* orthorhombic SrNiAs2 (Cmcm), (100) surface plane, t_film = 8.7 Å: PBEsol+DMFT electronic heat capacity coefficient 3.700 mJ/(mol K²)
* orthorhombic Nb3WMo8 (Immm): PBEsol+DMFT electronic heat capacity coefficient 16.45 mJ/(mol K²)
* trigonal Ta3TiC2Ge2 (P3m1): PBEsol+DMFT electronic heat capacity coefficient 9.544 mJ/(mol K²)
* tetragonal ordered Hf0.5Ti0.5Sn (P4/mmm): PBEsol+DMFT electronic heat capacity coefficient 2.810 mJ/(mol K²)
* Ti6PtAl2 (P-62m): PBEsol+DMFT electronic heat capacity coefficient 26.046 mJ/(mol K²)
* monoclinic V3WRh8 (C2/m): PBEsol+DMFT electronic heat capacity coefficient 32.27 mJ/(mol K²)
* orthorhombic NbW3CN3 (Amm2): PBEsol+DMFT electronic heat capacity coefficient 6.552 mJ/(mol K²)
* orthorhombic ordered Ta1.5Nb1.5Pt (Pmm2): PBEsol+DMFT electronic heat capacity coefficient 12.796 mJ/(mol K²)
* Ni3Pd2Ag3 (C2): PBEsol+DMFT electronic heat capacity coefficient 128.48 mJ/(mol K²)
* RhNi4Cu4 (I4/mmm), (110) surface, 10.7 Å film: PBEsol+DMFT electronic heat capacity coefficient 75.798 mJ/(mol K²)
* orthorhombic TaTiCo6 (Pmm2): PBEsol+DMFT electronic heat capacity coefficient 68.104 mJ/(mol K²)
* tetragonal Ta2MnIr2NiZn2 (P-4m2): PBEsol+DMFT electronic heat capacity coefficient 9.384 mJ/(mol K²)